TlSrO$_6$Cl (P312, no. 149) was studied in PBEsol, where its unit cell volume (9 atoms) equals 123.0 Å³. Within r2SCAN+rVV10, Na4P2Se6 (P21/c) is found to have a unit cell volume (Z = 2) of 624.7 Å³. Li2SnSiS4 (I-42m) was studied in PBEsol, where its cell volume V (16 atoms) equals 308.0 Å³ and its volume per atom equals 19.25 Å³. berlinite aluminium orthophosphate was studied in PBE, where its cell volume V (18 atoms) equals 247.7 Å³ and its volume per atom equals 13.76 Å³. CuSr$_2$Te$_2$F$_2$ (P$\bar{4}$m2, no. 115) was studied in r2SCAN, where its cell volume V (Z = 1) equals 162.3 Å³. Ti3Pt3PbSi2 (Imm2) was studied in r2SCAN, where its unit cell volume (18 atoms) equals 325.5 Å³. Within HSE06, AlV$_2$ (Cmcm, no. 63) is found to have a volume of the conventional unit cell of 164.2 Å³ and a number of formula units Z of 4. Within r2SCAN, ReZrSi (P$\bar{6}$2m, no. 189) is found to have a conventional cell volume (9 atoms) of 144.1 Å³ and a volume per atom of 16.01 Å³. Within PET-OMAD-S (machine-learned potential), Pb$_4$ZnS$_4$Se (R3m, no. 160) is found to have a unit cell volume (hexagonal axes) of 721.2 Å³, a number of formula units Z of 3 and a volume per atom of 24.04 Å³. Within r2SCAN+SOC, Mo$_2$TaTi$_2$ (R$\bar{3}$m, no. 166) is found to have a cell volume (hexagonal axes, Z = 3) of 246.1 Å³. Within MS0, rock-salt indium monoarsenide (Fm$\bar{3}$m, no. 225) is found to have a volume of the unit cell (8 atoms) of 182.3 Å³. RhSc$_3$ (Pnma, no. 62) was studied in r2SCAN, where its volume of the unit cell equals 341.3 Å³ and its number of formula units Z equals 4.